Computed values

According to DFT (r2SCAN), Ag2 Ni3 Zn1 (P4/mmm, No. 123) has a lowest optical phonon frequency at Γ (imaginary shown as negative) of 89.50 cm^-1. At the rMS-RPBEl level, Cr3Si-type Ti$_{3}$Hg shows a near-Fermi-level density of states (DOS, window half-width ≈ 0.2 eV) of 0.836 states/eV per atom. At the r²SCAN+rVV10+SOC level, CaPdGa2Ge (I4mm) shows an atomic volume of 19 Å^3/atom. According to r²SCAN+rVV10, TcO3F (P21/c) (at 300 K) has a cutoff frequency for 50% of the phonon heat transport in 100 nm grains of 48 cm^-1 and a cutoff frequency for 90% of the phonon heat transport in 100 nm grains of 239 cm^-1. At the DFT (r2SCAN) level, Ag1 Pt5 Zn4 (P4/mmm, No. 123) shows a distance between the nearest platinum and zinc atoms of 2.61 Å and a minimum Ag–Ag interatomic distance of 2.86 Å. According to PET-OMat-S (machine-learned potential), Ca1 Mo2 O5 (Pmmn, No. 59) (at the lattice parameters of CaV$_{2}$O$_{5}$) (remark: without LO-TO splitting) has a highest phonon wavenumber at q = 0 (without LO–TO splitting) of 714 cm^-1. According to DFT (r2SCAN), Hf4 Ti1 Zn5 (P4/mmm, No. 123) has an average Bader volume of Hf of 16.6 Å3, an average Bader volume of Ti of 12.3 Å3 and an average Bader volume of Zn of 18.6 Å3. According to r²SCAN+rVV10, Cs1 Eu1 F6 Mg1 (101) (Imma, No. 74) has a surface formation energy of 0.5 J m⁻². At the r²SCAN with HSE06's shift level, non-crystalline Hf$_{28.7}$Y$_{7.6}$Si$_{1.9}$O$_{40.2}$N$_{21.6}$ (remark: a learned potential made the glass) shows a calculated E$_{g}$ (Tauc) of 3.486 eV and a refractive index at a wavelength of 633 nm of 2.303. According to DFT (r2SCAN), N1 Nb1 Ti3 (Pm$\bar{3}$m, No. 221) has a distance between the nearest titanium and nitrogen atoms of 2.08 Å and a distance between the nearest titanium and niobium atoms of 2.95 Å. At the DFT (r2SCAN) level, Ca1 Zn9 Zr2 (R$\bar{3}$m, No. 166) shows a density of electronic states at ε$_{F}$ of 0.44 per eV per atom. According to r²SCAN+rVV10, Si6O7Cl10 (P21/m) has a distance between the nearest silicon and oxygen atoms of 1.60 Å and a distance between the nearest silicon and chlorine atoms of 2.01 Å.